Calculated properties

crystal & symmetry & system & functional & remark & result \\
\hline
AuTi$_2$S$_4$ & Fd$\bar{3}$m & - & DFT (r2SCAN) & - & Bader partial charge averaged over Au sites 0.29 e; Bader partial charge averaged over Ti sites 1.80 e; Bader partial charge averaged over S sites -0.97 e \\
Na2SiO2(OH)2·4H2O & P-1 & interstitial Na, in the growth that favours it most & r2SCAN+rVV10 with HSE06 band edges & further charges may be stable & formation energy with the Fermi level at midgap 0.77 eV \\
La$_2$MgZn$_3$Ga$_4$ & P$\bar{4}$m2 & - & DFT (r2SCAN) & - & volume per atom 20 Å3/atom \\
(0 1 0) Ba$_2$YAg$_5$S$_6$ surface & C2/m & terminated by Ba$_2$YAg$_5$S$_6$ over Ba$_2$YAg$_5$S$_6$, from the bulk band edges & hybrid DFT (HSE06) & - & VBM depth below vacuum 5.0 eV \\
Cs$_2$LaCu$_3$F$_{12}$ & R$\bar{3}$m & - & DFT (r2SCAN) & - & 3d orbital population per Cu atom (occupied states) 8.9; occupied Cu 3d band center relative to the Fermi level -3.25 eV; 2p orbital population per F atom (occupied states) 5.7; occupied F 2p band center relative to the Fermi level -4.13 eV \\
amorphous SrO/La$_2$O$_3$-doped HfO$_2$ (18.8 mol% SrO and 4.7 mol% La$_2$O$_3$) & - & - & r2SCAN+rVV10 & a learned potential made the glass & gravimetric density 8.141 g/cc; modulus of elasticity in tension 113.235 GPa; average cation coordination number 6.419; mean bond length 2.236 angstrom; formation energy per atom (E$_{form}$) -3.683 eV per atom \\
TiV$_3$Al$_2$ & P4/nmm & - & DFT (r2SCAN) & - & density of states at the Fermi level 0.52 per eV per atom \\
CaPtZnAl2 & I4mm & - & DFT (r2SCAN) & - & volumetric mass density 6.184 g/cc; nearest-neighbor distance averaged over all atoms 2.633 angstrom; a 4.150 angstrom; lattice parameter c 11.06 angstrom; mean bond length between the Ca site and its 16 nearest neighbours 3.327 angstrom \\
TlScTe$_2$ & R3m & - & DFT (r2SCAN) & without LO-TO splitting & highest phonon wavenumber at q = 0 (without LO–TO splitting) 236 cm⁻¹ \\
SrY7 & Fm-3m & - & DFT (r2SCAN) & - & volume per atom 36 Å3/atom \\
PbSiGe2 & Amm2 & - & DFT (r2SCAN) & - & a 4.143 angstrom; unit cell dimension b 8.413 angstrom; lattice parameter c 11.98 angstrom; volumetric mass density 6.051 g/cc; nearest-neighbor distance averaged over all atoms 2.491 angstrom; mean interatomic distance between germanium and its 4 nearest neighbouring atoms 2.541 angstrom \\
ZrO$_2$ & Pca2$_1$ & Ag$_\text{Zr}$ center & hybrid DFT (HSE06) & - & zero-phonon line for electron capture in charge state -2 2.84 eV; relaxation energy for electron capture in charge state -2 1.11 eV; mean phonon energy of the q → q − 1 electron-capture transition with q = -2 65 meV; lower limit on the Huang–Rhys factor for electron capture by a center of charge -2 16.9; classical NMP barrier (e⁻ capture, initial charge state -2) 0.68 eV; photoluminescence peak energy for radiative recombination of a conduction-band electron with the defect in charge state -2 1.73 eV \\
BaMg$_2$Sb$_2$ & P$\bar{3}$m1 & - & hybrid DFT (HSE06) & - & calculated E$_g$ 1.4 eV \\
CuPSe & Pnma & holes & r2SCAN + SOC & The undoped crystal's own electrons and holes change the coefficient by 10 μV/K or more up to 10²¹ per cm³ at 300 K, up to 10²¹ at 600 K and up to 10²¹ at 900 K, and the second set's often at heavier doping and lower temperature too. Those values, of which some even have their sign reversed, hang on the overlap, and on giving electrons and holes the same relaxation time. r2SCAN can close a real gap & thermopower at 900 K for a doping level of 1e+18 cm⁻³ -19 uV/K; thermopower at 900 K for a doping level of 1e+19 cm⁻³ -19 uV/K; thermopower at 900 K for a doping level of 1e+20 cm⁻³ -15 uV/K; thermopower at 900 K for a doping level of 1e+21 cm⁻³ 28 uV/K \\
Pt$_3$CTe & P$\bar{1}$ & - & r2SCAN+rVV10 & the magnetic order is undecided & net spin moment 0.0 μB per atom \\
La$_2$TiPdAs$_2$O$_2$ & P$\bar{4}$m2 & - & DFT (r2SCAN) & - & absolute value of the nuclear quadrupole coupling constant of titanium 20.5 MHz; highest Ti NQR frequency 4.39 MHz; principal EFG component V$_{zz}$ at the As site 10.4 ×10²¹ V/m²; η$_Q$(As) 0.12; absolute value of the nuclear quadrupole coupling constant of arsenic 78.3 MHz; highest As NQR frequency 39.2 MHz \\